First-principles data

With GGA-PBEsol, we obtain for HgMg₃S₄ (space group R3m) a unit cell volume (hexagonal axes, 24 atoms) of 558.0 Å³.
With r²SCAN+rVV10, we obtain for HgVO₃ (space group P2₁/c) a conventional cell volume of 281.0 Å³ and a number of formula units Z of 4.
Calculations on TiSn4S8Se2 (space group C2/m) with rev-vdW-DF2 yield a cell volume of 690.3 Å³, a number of atoms in the cell of 30 and a volume per atom of 23.01 Å³.
Calculations on MgCdSSe (space group Pmm2) with GGA-PBEsol yield a unit cell volume of 101.3 Å³, a number of formula units Z of 1 and a volume per atom of 25.32 Å³.
Calculations on B11 TiAg (space group P4/nmm) with r²SCAN+D3 yield a unit-cell volume of 66.92 Å³ and a number of formula units Z of 2.
Calculations on Ag₂CuSb (space group Pmn2₁) with PET-OMat-S (machine-learned potential) yield a unit cell volume (8 atoms) of 146.5 Å³.
Calculations on LuNbSe₄ (space group P-6m2) with PBE+D3(BJ) yield a unit cell volume of 139.8 Å³, a number of formula units Z of 1 and a volume per atom of 23.30 Å³.
With r²SCAN, we obtain for LiMg₂In₂ (space group Immm) a unit cell volume (Z = 2) of 215.7 Å³.
With PBE+D3(BJ), we obtain for Hf₄S₃Se₃Te₂ (space group Pm) a unit-cell volume of 298.5 Å³ and a number of formula units Z of 1.
With r²SCAN, we obtain for EuH3 (space group Fm-3m) a volume of the unit cell (16 atoms) of 153.0 Å³.
Calculations on Sr2TiCrO6 (space group P4/mmm) with PBE+U yield a cell volume V (10 atoms) of 119.3 Å³ and a volume per atom of 11.93 Å³.
Calculations on Ru₅Ir₄ (space group R-3m) with r²SCAN yield a unit cell volume (hexagonal axes) of 372.9 Å³, a number of formula units Z of 3 and a volume per atom of 13.81 Å³.
Calculations on BeV₂O₆ (space group I4/mmm) with r²SCAN yield a unit-cell volume of 816.1 Å³ and a number of atoms in the cell of 36.
With GGA-PBEsol, we obtain for TiNbIn₂ (space group P4/mmm) a unit cell volume of 74.37 Å³, a number of formula units Z of 1 and a volume per atom of 18.59 Å³.
Calculations on FeCoPt₂ (space group P4/mmm) with r²SCAN yield a unit cell volume (4 atoms) of 54.60 Å³.
Calculations on Pr₃RuGe₂ (space group Pnma) with r²SCAN+rVV10 yield a unit cell volume (Z = 4) of 608.9 Å³.